Calculated properties

We ran r2SCAN+rVV10 on hexagonal Ba3GaN3 [P63/m, no. 176] and found that its bulk modulus B_0 is 51 GPa.
When cubic ordered MgAuAl0.25Ga0.75 [P-43m, no. 215] is calculated with PET-OMAD-S (machine-learned potential), the bulk modulus B_0 is 73 GPa.
When orthorhombic Y6ScIn5 [Immm, no. 71] is calculated with DFT-r2SCAN, the bulk modulus B_0 is 60 GPa.
When rhombohedral ordered Sn0.5Ge0.125Si0.375 [R3m, no. 160] is calculated with DFT-HSE06, the bulk modulus B_0 is 55 GPa.
When A15 trimolybdenum silicide is calculated with DFT-PBE, the bulk modulus B_0 is 250 GPa.
We ran DFT-PBEsol on orthorhombic NiAuIn [Imma, no. 74] and found that its bulk modulus B_0 is 118 GPa.
We ran DFT-r2SCAN on orthorhombic Tb2Ni3Si5 [Ibam, no. 72] and found that its bulk modulus B_0 is 145 GPa.
When orthorhombic Zr6ZnC4 [Cmcm, no. 63] is calculated with DFT-r2SCAN, the bulk modulus B_0 is 172 GPa.